Computed values

2H-MoS2 in P63/mmc, Re on Mo's site next to Se on S's site by HSE (remark: the donor level of Re_Mo is probably too deep) -> association energy for E$_{F}$ at the VBM (energy released on pairing) 0.04 eV, association energy for E$_{F}$ at midgap (energy released on pairing) 0.04 eV, association energy for E$_{F}$ at the CBM (energy released on pairing) 0.06 eV, association energy for neutral pair from neutral constituents (energy released on pairing) 0.04 eV
anatase (TiO$_{2}$), Y atom occupying a Ti lattice site neighboring an Y atom occupying a Ti lattice site by r²SCAN (remark: the host may rearrange around Y_Ti–Y_Ti(+2); the host may rearrange around Y_Ti(+1)) -> association energy for Y$_{Ti}^{+}$ + Y$_{Ti}^{+}$ → (Y$_{Ti}$–Y$_{Ti}$)$^{2+}$ (energy released on pairing) -0.18 eV
ordered Hf$_{0.5}$Zr$_{0.5}$O$_{2}$ in Pc, Al atom occupying a Zr lattice site neighboring a La atom occupying a Zr lattice site, ordered alloy by PBE0 (remark: the host may rearrange around Al_Zr–La_Zr(0)) -> association energy for Al$_{Zr}^{0}$ + La$_{Zr}^{0}$ → (Al$_{Zr}$–La$_{Zr}$)$^{0}$ (energy released on pairing) 1.58 eV
monoclinic ZrO$_{2}$, C atom occupying an O lattice site neighboring a Ti atom occupying a Zr lattice site by PBE0 (remark: the host may rearrange around C_O(+4)) -> association energy for C$_{O}^{4+}$ + Ti$_{Zr}^{0}$ → (C$_{O}$–Ti$_{Zr}$)$^{4+}$ (energy released on pairing) 1.07 eV
cubic BN, Mg atom occupying a B lattice site neighboring a B monovacancy by HSE (remark: Mg_B–v_B(0) can rearrange into a lower defect; Mg_B–v_B can rearrange into a lower defect) -> association energy for Mg$_{B}^{0}$ + V$_{B}^{0}$ → (Mg$_{B}$–V$_{B}$)$^{0}$ (energy released on pairing) 1.27 eV
β-Si$_{3}$N$_{4}$, B atom occupying a Si lattice site neighboring a Ge atom occupying a Si lattice site by r²SCAN (remark: some electrons of B_Si–Ge_Si(-3) may be the host's own) -> association energy for B$_{Si}^{-}$ + Ge$_{Si}^{2-}$ → (B$_{Si}$–Ge$_{Si}$)$^{3-}$ (energy released on pairing) -0.74 eV
cubic Y$_{2}$O$_{3}$, F atom occupying an O lattice site neighboring a F atom occupying an O lattice site by HSE -> association energy for Fermi level at the host's own trapped hole's level (energy released on pairing) -0.28 eV, association energy for E$_{F}$ at midgap (energy released on pairing) -0.28 eV, association energy for E$_{F}$ at the CBM (energy released on pairing) -0.14 eV, association energy for neutral pair from neutral constituents (energy released on pairing) 0.49 eV
low quartz (SiO$_{2}$), Mg atom occupying a Si lattice site neighboring a Zr atom occupying a Si lattice site by r²SCAN (remark: Mg_Si–Zr_Si(0) has rearranged away from the named sites; the host may rearrange around Mg_Si–Zr_Si(0); the host may rearrange around Mg_Si(0)) -> association energy for Mg$_{Si}^{0}$ + Zr$_{Si}^{0}$ → (Mg$_{Si}$–Zr$_{Si}$)$^{0}$ (energy released on pairing) 1.76 eV
monoclinic HfO2 in P21/c, interstitial H next to interstitial N by r²SCAN (remark: the host may rearrange around H_i–N_i(-4); H_i–N_i(-4) may not be converged; H_i–N_i can rearrange into a lower defect; N_i(-3) can rearrange into a lower defect; the host may rearrange around N_i(-3); N_i can rearrange into a lower defect) -> association energy for H$_{i}^{-}$ + N$_{i}^{3-}$ → (H$_{i}$–N$_{i}$)$^{4-}$ (energy released on pairing) -0.31 eV
wurtzite GaN in P63mc, interstitial F next to interstitial H by HSE (remark: F_i–H_i(+2) can rearrange into a lower defect; F_i–H_i can rearrange into a lower defect; F_i can rearrange into a lower defect) -> association energy for E$_{F}$ at the VBM (energy released on pairing) 0.06 eV
InGaZnO4 in P2/m, Al on Ga's site next to interstitial F, an ordered alloy by PBE0 (remark: Al_Ga–F_i can rearrange into a lower defect; F_i can rearrange into a lower defect) -> association energy for Al$_{Ga}^{0}$ + F$_{i}^{2+}$ → (Al$_{Ga}$–F$_{i}$)$^{2+}$ (energy released on pairing) 0.23 eV, association energy for Al$_{Ga}^{0}$ + F$_{i}^{0}$ → (Al$_{Ga}$–F$_{i}$)$^{0}$ (energy released on pairing) 0.22 eV, association energy for Al$_{Ga}^{0}$ + F$_{i}^{-}$ → (Al$_{Ga}$–F$_{i}$)$^{-}$ (energy released on pairing) 0.15 eV
diamond cubic Si in Fd$\bar{3}$m, substitutional Ga atom neighboring a substitutional In atom by r²SCAN -> association energy for Ga$_{Si}^{-}$ + In$_{Si}^{-}$ → (Ga$_{Si}$–In$_{Si}$)$^{2-}$ (energy released on pairing) -0.60 eV